At the DFT (r2SCAN) level, HfAgSi (space group P-6m2) shows an energy above the hull (EAH) of 350 meV/atom, a cohesive energy per atom of 4.85 eV/atom, a DOS(E_F) of 0.49 per eV per atom, a band-structure Sommerfeld coefficient γ_band of 3.48 mJ/(mol K²), a crystallographic density D_x of 10.22 g/cm^3 and a ΔH_f (incl. SOC) of -0.221 eV/atom.
According to DFT (r2SCAN), SrMg3Ga2 (space group C2/m) has an energy above the hull (EAH) of 16 meV/atom, a cohesive energy per atom of 2.41 eV/atom, a DOS(E_F) of 0.34 per eV per atom, a band-structure Sommerfeld coefficient γ_band of 4.80 mJ/(mol K²) and a crystallographic density D_x of 3.44 g/cm^3.
At the DFT (r2SCAN) level, Ba3AgAu (space group P-1) shows an energy above the hull (EAH) of 27 meV/atom, a cohesive energy per atom of 2.90 eV/atom, a DOS(E_F) of 0.89 per eV per atom, a band-structure Sommerfeld coefficient γ_band of 10.55 mJ/(mol K²), a crystallographic density D_x of 5.71 g/cm^3 and a ΔH_f (incl. SOC) of -0.416 eV/atom.
According to DFT (r2SCAN), La2RhGe3 (space group P6/mmm) has an energy above the hull (EAH) of 0.0 meV/atom, a cohesive energy per atom of 5.13 eV/atom, a DOS(E_F) of 0.49 per eV per atom, a band-structure Sommerfeld coefficient γ_band of 7.02 mJ/(mol K²) and a crystallographic density D_x of 7.24 g/cm^3.
At the DFT (r2SCAN) level, Ba3Mg3Al8 (space group Immm) shows an energy above the hull (EAH) of 40 meV/atom, a cohesive energy per atom of 3.05 eV/atom, a DOS(E_F) of 0.24 per eV per atom, a band-structure Sommerfeld coefficient γ_band of 7.8 mJ/(mol K²) and a crystallographic density D_x of 3.27 g/cm^3.
According to r2SCAN+rVV10, La5RhS4 (space group I4/mmm) has an energy above the hull (EAH) of 37 meV/atom, a cohesive energy per atom of 6.02 eV/atom, a DOS(E_F) of 0.60 per eV per atom, a band-structure Sommerfeld coefficient γ_band of 14.3 mJ/(mol K²) and a crystallographic density D_x of 6.04 g/cm^3.
At the DFT (r2SCAN) level, K3Na2TeO6 (space group C2/m) shows an energy above the hull (EAH) of 51 meV/atom, a cohesive energy per atom of 3.52 eV/atom, a DOS(E_F) of 0.81 per eV per atom, a band-structure Sommerfeld coefficient γ_band of 22.9 mJ/(mol K²), a crystallographic density D_x of 3.59 g/cm^3 and a ΔH_f (incl. SOC) of -1.515 eV/atom.
At the DFT (r2SCAN) level, BaPd2InAl (space group P4/nmm) shows an energy above the hull (EAH) of 80 meV/atom, a cohesive energy per atom of 3.95 eV/atom, a DOS(E_F) of 0.53 per eV per atom, a band-structure Sommerfeld coefficient γ_band of 6.30 mJ/(mol K²) and a crystallographic density D_x of 7.15 g/cm^3.